1. β-Si3N4: PBE unit cell volume 150.0 Å³, number of atoms in the cell 14
2. Mn5Ni in Amm2: PBEsol unit cell volume (12 atoms) 123.3 Å³, volume per atom 10.27 Å³
3. Sc3SnB (scandium tin boride) in Pm-3m, cubic: PBEsol conventional cell volume 97.45 Å³, number of atoms in the cell 5, volume per atom 19.49 Å³
4. Cs-Zn-Pb compound Cs2ZnPb in P6_3/mmc, hexagonal: HSE06 conventional cell volume 473.8 Å³, number of formula units Z 2, volume per atom 59.22 Å³
5. Ti-Ag-In compound TiAgIn in P6_3/mmc, hexagonal: HSE06 volume of the conventional unit cell 111.9 Å³, number of atoms in the cell 6
6. Mg2SeTe in R3m, rhombohedral: LAK unit-cell volume (hexagonal axes) 365.1 Å³, number of formula units Z 3
7. Ag2Ge4Sb5As in Cm, monoclinic: PBEsol cell volume V 681.4 Å³, number of atoms in the cell 24, volume per atom 28.39 Å³
8. SnW2O8 in P-3m1: r2SCAN+D3(BJ) conventional cell volume (11 atoms) 171.1 Å³, volume per atom 15.56 Å³
9. ordered InAs0.75Sb0.25 in Cm, monoclinic: MACE-MPA-0 (machine-learned potential) unit cell volume 500.6 Å³, number of atoms in the cell 16, volume per atom 31.29 Å³
10. Nb-Mo compound NbMo2 in Cmme, orthorhombic: r2SCAN volume of the conventional unit cell (12 atoms) 196.2 Å³
11. Zr5Fe4As4 (zirconium iron arsenide) in R3m, rhombohedral: PBE volume of the unit cell (hexagonal axes, 39 atoms) 670.0 Å³
12. GaInNAs in Cm, monoclinic: PBE unit cell volume 311.1 Å³, number of formula units Z 4
13. W-Mo-Ru-Ir compound WMoRu5Ir in P1, triclinic: PBEsol unit cell volume (Z = 3) 333.2 Å³, volume per atom 13.88 Å³
14. KLaTi2O6 in C2/m: PBEsol volume of the conventional unit cell (Z = 2) 332.6 Å³
15. B1 TaC: r2SCAN-L unit cell volume (Z = 4) 89.61 Å³, volume per atom 11.20 Å³
16. TlIO3 in R3m, rhombohedral: HSE06 volume of the unit cell (hexagonal axes) 287.3 Å³, number of atoms in the cell 15
17. ScSbS2 in P1, triclinic: PET-MAD-S 1.6 (machine-learned potential) (remark: doubtful) unit cell volume 202.9 Å³, number of formula units Z 2
18. RhNbO4 in Pna21: HSEsol cell volume (24 atoms) 255.1 Å³, volume per atom 10.63 Å³
19. GeSnSTe in P4/mmm, tetragonal: vdW-DF-C09 unit cell volume 105.2 Å³, number of formula units Z 1
20. RhPtAl2 in Cmmm: PBEsol cell volume 109.9 Å³, number of formula units Z 2
21. cubic perovskite BaGeO3: r2SCAN+rVV10 cell volume V (Z = 1) 59.50 Å³, volume per atom 11.90 Å³
22. Zn2GaAlTe4 in I-42m: r2SCAN+rVV10 unit cell volume 500.3 Å³, number of formula units Z 2
23. NbSi3C4 in P3m1, trigonal: GFN1-xTB (tight binding) conventional cell volume 95.20 Å³, number of formula units Z 1, volume per atom 11.90 Å³
24. NaCl-type RbH: rVV10 unit cell volume 208.4 Å³, number of formula units Z 4
25. Ti-Zn compound TiZn2 in P-62m, hexagonal: r2SCAN cell volume (9 atoms) 132.9 Å³
26. PdPtSe2 in Pmmm: PET-OMat-S (machine-learned potential) cell volume V 89.52 Å³, number of atoms in the cell 4
27. KC2N5H4O6 in P1, triclinic: SevenNet-l3i5+D3(BJ) (machine-learned potential) (remark: doubtful: it relaxed to a cell whose proportions differ from the given one's by over 8%) unit cell volume (Z = 1) 215.2 Å³, volume per atom 11.95 Å³
28. BiGa2PO8 in Cmmm, orthorhombic: LDA conventional cell volume (24 atoms) 239.4 Å³
29. ZrFeP (zirconium iron phosphide) in Pnma, orthorhombic: PBE unit cell volume 167.8 Å³, number of formula units Z 4, volume per atom 13.98 Å³
30. LaUPu2O8 in Pmmm: r2SCAN+U volume of the unit cell 163.3 Å³, number of formula units Z 1
31. BiCuO2 (bismuth copper oxide) in R-3m, rhombohedral: r2SCAN cell volume V (hexagonal axes, 12 atoms) 206.4 Å³, volume per atom 17.20 Å³
32. TiO in P-62m: PBEsol volume of the unit cell (Z = 3) 60.36 Å³